Crystal; Space group; Method; Result
monoclinic BaCu2F6; C2/m, monoclinic; r2SCAN+U; "abs(CQ) for Cu 130 MHz; position of the highest-frequency peak in the copper NQR spectrum 64.8 MHz"
RbCrP2O5S2; C2; DFT-r2SCAN; "abs(CQ) for Cr 9.41 MHz; position of the highest-frequency peak in the chromium NQR spectrum 4.72 MHz; electric field gradient Vzz at P 5.43 ×10²¹ V/m²; electric field gradient asymmetry η at the phosphorus nucleus 0.41; electric field gradient Vzz at S 15.6 ×10²¹ V/m²; electric field gradient asymmetry η at the sulfur nucleus 0.69"
tetragonal AgHf2Sc2; I4/mmm, tetragonal; DFT-r2SCAN; "abs(CQ) for Hf 141 MHz; position of the highest-frequency peak in the hafnium NQR spectrum 30.1 MHz; electric field gradient Vzz at Ag -1.99 ×10²¹ V/m²; electric field gradient asymmetry η at the silver nucleus 0.00"
tetragonal InIr4Sn3Sr2; P-4m2, tetragonal; DFT-r2SCAN; "abs(CQ) for In 38.7 MHz; position of the highest-frequency peak in the indium NQR spectrum 6.46 MHz"
tetragonal CoLa2MgSr; P4/mmm, tetragonal; DFT-r2SCAN; "abs(CQ) for La 17.1 MHz; position of the highest-frequency peak in the lanthanum NQR spectrum 3.65 MHz; electric field gradient Vzz at Mg -2.92 ×10²¹ V/m²; electric field gradient asymmetry η at the magnesium nucleus 0.00; abs(CQ) for Mg 14.1 MHz; position of the highest-frequency peak in the magnesium NQR spectrum 4.22 MHz"
rhombohedral As2Cu3K3; R-3m, rhombohedral; DFT-r2SCAN; "abs(CQ) for As 4.24 MHz; position of the highest-frequency peak in the arsenic NQR spectrum 2.12 MHz"
monoclinic S6Ta2Ti; C2/m, monoclinic; r2SCAN+rVV10; "abs(CQ) for Ta 1109 MHz; position of the highest-frequency peak in the tantalum NQR spectrum 238 MHz"
rhombohedral GdRbSe2; R-3m, rhombohedral; r2SCAN+rVV10; "abs(CQ) for Gd 99.0 MHz; position of the highest-frequency peak in the gadolinium NQR spectrum 49.5 MHz; electric field gradient Vzz at Se -0.028 ×10²¹ V/m²; electric field gradient asymmetry η at the selenium nucleus 0.81"
cubic F19Mg6Sr4; I23, cubic; DFT-r2SCAN; "abs(CQ) for Mg 4.05 MHz; position of the highest-frequency peak in the magnesium NQR spectrum 1.19 MHz"
rhombohedral BBrO3Zn2; R-3c, rhombohedral; DFT-r2SCAN; "abs(CQ) for B 2.50 MHz; position of the highest-frequency peak in the boron NQR spectrum 1.25 MHz; electric field gradient Vzz at O -6.52 ×10²¹ V/m²; electric field gradient asymmetry η at the oxygen nucleus 0.87; abs(CQ) for O 4.03 MHz; position of the highest-frequency peak in the oxygen NQR spectrum 1.09 MHz"
orthorhombic C4H5N2SCl; Cmcm, orthorhombic; r2SCAN+rVV10; "abs(CQ) for S 32.5 MHz; position of the highest-frequency peak in the sulfur NQR spectrum 18.7 MHz; electric field gradient Vzz at Cl 5.43 ×10²¹ V/m²; electric field gradient asymmetry η at the chlorine nucleus 0.26; abs(CQ) for Cl 10.7 MHz; position of the highest-frequency peak in the chlorine NQR spectrum 5.43 MHz"
tetragonal CuNiZn2; P4/mmm, tetragonal; DFT-r2SCAN; "abs(CQ) for Cu 17.7 MHz; position of the highest-frequency peak in the copper NQR spectrum 8.86 MHz; electric field gradient Vzz at Zn 2.11 ×10²¹ V/m²; electric field gradient asymmetry η at the zinc nucleus 0.12; abs(CQ) for Zn 6.23 MHz; position of the highest-frequency peak in the zinc NQR spectrum 1.86 MHz"
trigonal Ac3Mg2O9Ta; P-3m1, trigonal; DFT-r2SCAN; "abs(CQ) for Ta 315 MHz; position of the highest-frequency peak in the tantalum NQR spectrum 67.5 MHz"
monoclinic Ga2MnZn6; C2/m, monoclinic; DFT-r2SCAN; "abs(CQ) for Ga 16.4 MHz; position of the highest-frequency peak in the gallium NQR spectrum 8.23 MHz"
tetragonal GeLa2Sn5; I4mm, tetragonal; DFT-r2SCAN; "abs(CQ) for Ge 29.8 MHz; position of the highest-frequency peak in the germanium NQR spectrum 4.96 MHz"
orthorhombic AlRuTi; Cmcm, orthorhombic; DFT-r2SCAN; "abs(CQ) for Ru 6.98 MHz; position of the highest-frequency peak in the ruthenium NQR spectrum 2.08 MHz; electric field gradient Vzz at Al -0.66 ×10²¹ V/m²; electric field gradient asymmetry η at the aluminum nucleus 0.25; abs(CQ) for Al 2.35 MHz; position of the highest-frequency peak in the aluminum NQR spectrum 0.697 MHz"
orthorhombic BiCr2GeO8; Cmmm, orthorhombic; r2SCAN+U; "abs(CQ) for Cr 9.25 MHz; position of the highest-frequency peak in the chromium NQR spectrum 4.96 MHz; electric field gradient Vzz at Ge 3.73 ×10²¹ V/m²; electric field gradient asymmetry η at the germanium nucleus 0.49; abs(CQ) for Ge 17.7 MHz; position of the highest-frequency peak in the germanium NQR spectrum 2.89 MHz"
monoclinic GeNTe; C2/m, monoclinic; r2SCAN+rVV10; "abs(CQ) for N 5.59 MHz; position of the highest-frequency peak in the nitrogen NQR spectrum 4.22 MHz; electric field gradient Vzz at Te -0.72 ×10²¹ V/m²; electric field gradient asymmetry η at the tellurium nucleus 0.22"
K2MnSe2S; P-1; r2SCAN+rVV10; "abs(CQ) for S 8.59 MHz; position of the highest-frequency peak in the sulfur NQR spectrum 4.42 MHz"
tetragonal Ir3Sc2Zr; P4/mmm, tetragonal; DFT-r2SCAN; "abs(CQ) for Zr 8.42 MHz; position of the highest-frequency peak in the zirconium NQR spectrum 2.53 MHz"
rhombohedral Ga4Ir2PdSr; R-3m, rhombohedral; DFT-r2SCAN; "abs(CQ) for Pd 10.1 MHz; position of the highest-frequency peak in the palladium NQR spectrum 3.03 MHz"
Sr2Ir4ZnSn3; P-4m2; DFT-r2SCAN; "abs(CQ) for Zn 3.59 MHz; position of the highest-frequency peak in the zinc NQR spectrum 1.08 MHz"
HfZr4Cu; P4/mmm; DFT-r2SCAN; "abs(CQ) for Cu 15.3 MHz; position of the highest-frequency peak in the copper NQR spectrum 7.64 MHz"
orthorhombic BaNiSn3; Pmn21, orthorhombic; DFT-r2SCAN; "abs(CQ) for Ni 11.3 MHz; position of the highest-frequency peak in the nickel NQR spectrum 5.82 MHz"